Computed values

r²SCAN + SOC run on Mn2Pt9As in P4/mmm, #123 finished: μ_orb of As (spins ∥ c) = 0.002 Bohr magnetons
r²SCAN run on Zr4InAlC2 in P-6m2 finished: volume-normalized absorption cross section of a small nanosphere in water (400–700 nm) = 15 μm²/μm³, volume-normalized absorption cross section of a small nanosphere in water (700–1350 nm) = 5.8 μm²/μm³
Boltzmann equation in the hybrid HSE06 run on BiMg2FeO6 in R3, #146, temperature: 300 finished: average phonon linewidth-to-frequency ratio at 300 K from the Boltzmann transport equation with HSE06 = 1.55 %, proportion of lattice thermal conductivity due to interband phonon tunnelling at 300 K (Boltzmann transport, HSE06) = 3.59 %
r²SCAN+rVV10 run on BaScSb in P4/nmm finished: magnitude of C_Q(Sc) = 5.83 MHz, Sc NQR frequency ν_NQR (highest line) = 1.25 MHz, V_zz(Sb) = 3.84 ×10²¹ V/m², η of the EFG at Sb = 0.00, magnitude of C_Q(Sb) = 50.4 MHz, Sb NQR frequency ν_NQR (highest line) = 15.1 MHz
SCAN+rVV10 run on corundum iridium(III) oxide finished: mean atomic volume = 10.9 Å³/atom
r²SCAN+U run on Ce3NbO7 in Cmcm, #63 finished: Ce 5d orbital occupancy per atom = 1.1, occupied Ce 5d band center relative to the valence band maximum = -5.09 eV, Ce 4f orbital occupancy per atom = 1.2, occupied Ce 4f band center relative to the valence band maximum = -0.57 eV, Nb 4d orbital occupancy per atom = 2.5, occupied Nb 4d band center relative to the valence band maximum = -6.33 eV
r²SCAN run on (311)-oriented zinc blende gallium arsenide surface finished: surface formation energy = 0.90 J/m²; vs measured: GaAs (F-43m): surface energy 0.73 J/m² (single crystal, (110) face, indentation bend fracture)
HSE run on Zn2GeSiN4 in Pmn2_1, #31 finished: a-axis lattice thermal conductivity at 300 K (BTE, HSE06) = 63.20 W m-1 K-1, b-axis lattice thermal conductivity at 300 K (HSE06, phonon BTE) = 51.49 W m-1 K-1, κ_L,c (300 K, BTE, HSE06) = 64.51 W m-1 K-1, HSE06 BTE mean free path Λ_50 at 50% thermal conductivity accumulation at 300 K = 557.5 nm, direction-averaged LTC in the isotopically pure limit at 300 K (phonon BTE at the HSE06 level) = 64.78 W m-1 K-1, fraction of the scattering of heat-carrying phonons arising from four-phonon (4ph) processes in an HSE06 Boltzmann transport calculation at 300 K = 3.3 %
TM run on Zr6GeBi2 in P-62c finished: calculated electronic band gap = 0.00 eV
r²SCAN+rVV10 run on Rb2Cr2TiSe6 in C2/m, #12 finished: Rb 4p orbital occupancy per atom = 6.0, occupied Rb 4p band center relative to the valence band maximum = -11.68 eV, Cr 3d orbital occupancy per atom = 4.7, occupied Cr 3d band center relative to the valence band maximum = -2.22 eV, Ti 3d orbital occupancy per atom = 2.5, occupied Ti 3d band center relative to the valence band maximum = -2.92 eV
HSE06+D3(BJ) run on GeBiTe2Se in C2, #5, -0.5% biaxial strain parallel to (001) finished: lowest ω_opt(Γ) (< 0 if imaginary) = 21.03 cm⁻¹
r²SCAN+U shifted to the HSE06 gap run on LiInUBr6 in P-31c, #163 finished: calculated onset energy in excess of the band gap E_g = 0.23 eV, absorption threshold for vertical transitions at α = 10 μm⁻¹ = 4.48 eV, optical absorption coefficient for vertical transitions at a wavelength of 589 nm = 0.00 per μm, ideal PCE at 0.5 μm absorber thickness (direct transitions only) = 12.7 %
r²SCAN+rVV10 run on CoMnSe2 in P-4m2, #115 finished: mean atomic volume = 21.9 Å³/atom
r²SCAN with HSE06 band edges run on Bi4Ta2O11 in P-1, #2, O-site N, lattice site 2i, frac. coords [0.09, 0.61, 0.12] (remark: further charges may be stable) finished: (1−/3+) transition level above the valence band = 1.18 eV, (1−/3+) transition level below the conduction band = 2.88 eV
r²SCAN+U+rVV10 run on TlCoFe2Br8 in P1 finished: electron density-of-states effective mass = 8.8 m_0, N_c at 300 K = 6.5e+20 cm^-3, CB1–CB2 separation within the CBM spin channel = 0.06 eV, absolute energy difference between the majority- and minority-spin conduction band edges = 0.99 eV, hole mass = 8.3 m_0, m_h* (DOS) = 5.0 m_0
SevenNet-l3i5 (machine-learned potential) run on Hf3Pd in P4/mmm, #123 finished: frequency of the highest optical mode at Γ in the computed cell = 141.4 cm⁻¹